Computed values

According to HSE06 + spin-orbit coupling, conduction electrons in Ga2Ge2O7 (space group C2/m) has a highest power factor over relaxation time (300 K) of 2.2 ×10¹⁰ W/(m K² s), a highest power factor over relaxation time (600 K) of 6.2 ×10¹⁰ W/(m K² s) and a highest power factor over relaxation time (900 K) of 11 ×10¹⁰ W/(m K² s).
According to r2SCAN+SOC, Au incorporated on the Mo sublattice (AuMo) in α-molybdenum(VI) oxide (space group Pnma) (25% Au-doped) (remark: doubtful: the moment doesn't fit the electron count, so bands are partly filled on this k-mesh) has a net spin moment of the cell of 1.34 μB, a largest spin moment on one atom of 0.754 μB and a largest orbital moment on one atom, in size of 0.030 μB.